Within optB88-vdW, rhombohedral elemental bismuth is found to have a volume of the unit cell (hexagonal axes, 6 atoms) of 223.0 Å³.
Within PBE+D3(BJ), SnZn$_{2}$Cd$_{2}$GeO$_{8}$ in Pmm2, no. 25 is found to have a volume of the unit cell (14 atoms) of 177.8 Å³.
AuAg$_{2}$LiNa$_{2}$C$_{6}$ in C2, no. 5 was studied in HSE, where its volume of the unit cell equals 488.3 Å³, its number of formula units Z equals 2 and its volume per atom equals 20.35 Å³.
Within r²SCAN, rutile titanium(IV) oxide is found to have a volume of the unit cell of 62.41 Å³ and a number of atoms in the cell of 6.
K$_{2}$Mn(SO$_{4}$)$_{2}$·2H$_{2}$O in P$\bar{1}$, no. 2 was studied in vdW-DF3-opt2, where its volume of the unit cell equals 444.2 Å³ and its number of atoms in the cell equals 38.
Within HSE, LiCsTeO$_{4}$ in I$\bar{4}$, no. 82 is found to have a volume of the unit cell of 290.5 Å³, a number of formula units Z of 2 and a volume per atom of 20.75 Å³.
Within rVV10, SnTiS$_{2}$Se$_{2}$ in Cm, no. 8 is found to have a volume of the unit cell of 286.2 Å³, a number of formula units Z of 2 and a volume per atom of 23.85 Å³.
AlScGaInO$_{6}$ in Cm, no. 8 was studied in MACE-MPA-0 (machine-learned potential), where its volume of the unit cell equals 234.4 Å³ and its number of atoms in the cell equals 20.
Within r²SCAN, AlAuReSi in P4/nmm, no. 129 is found to have a volume of the unit cell of 115.3 Å³, a number of atoms in the cell of 8 and a volume per atom of 14.41 Å³.
Within GGA-PBEsol, Al$_{10}$Cu$_{2}$Pt$_{3}$Ag in Amm2, no. 38 is found to have a volume of the unit cell (Z = 2) of 473.9 Å³.
Within HSE, Al$_{3}$GaP$_{3}$Sb in Cm, no. 8 is found to have a volume of the unit cell of 360.0 Å³ and a number of formula units Z of 2.
Er2OS2 in P21/c was studied in HSE, where its volume of the unit cell (20 atoms) equals 372.4 Å³.
Within r²SCAN, Ca$_{4}$AsSe$_{2}$Cl in I4/mmm, no. 139 is found to have a volume of the unit cell of 418.5 Å³ and a number of formula units Z of 2.
Within r²SCAN, Sn$_{2}$Hf$_{2}$PI in P4mm, no. 99 is found to have a volume of the unit cell (Z = 1) of 135.2 Å³.
Within r²SCAN, Hf$_{4}$GeC$_{3}$ in Pm$\bar{3}$m, no. 221 is found to have a volume of the unit cell (Z = 1) of 114.3 Å³ and a volume per atom of 14.29 Å³.
Sc$_{3}$YIn$_{4}$N$_{8}$ in P3m1, no. 156 was studied in r²SCAN, where its volume of the unit cell equals 246.5 Å³ and its number of formula units Z equals 1.
AuLaSi in P6$_{3}$mc, no. 186 was studied in SevenNet-l3i5 (machine-learned potential) (remark: doubtful), where its volume of the unit cell (Z = 2) equals 142.0 Å³.
RhGa$_{13}$In$_{2}$O$_{24}$ in P$\bar{1}$, no. 2 was studied in r2SCANh, where its volume of the unit cell equals 872.0 Å³ and its number of atoms in the cell equals 80.
MgCdZn2Sn2O8 in Pm was studied in GGA-PBE, where its volume of the unit cell equals 178.2 Å³ and its number of formula units Z equals 1.
Ru$_{5}$Ti$_{2}$GeB$_{2}$ in P4/mbm, no. 127 was studied in r²SCAN, where its volume of the unit cell equals 248.8 Å³, its number of formula units Z equals 2 and its volume per atom equals 12.44 Å³.
GaAl$_{3}$In$_{6}$P$_{10}$ in C2, no. 5 was studied in HSE, where its volume of the unit cell equals 937.5 Å³ and its number of atoms in the cell equals 40.
TaNiRa2O6 in Fm-3m, No. 225 was studied in r2SCAN+U, where its volume of the unit cell equals 554.0 Å³ and its number of atoms in the cell equals 40.
BeCd2ZnS4 in R3m was studied in r²SCAN, where its volume of the unit cell (hexagonal axes) equals 504.7 Å³ and its number of atoms in the cell equals 24.
Within HSE, Ga$_{2}$AgCuBr$_{8}$ in C2, no. 5 is found to have a volume of the unit cell (24 atoms) of 832.9 Å³.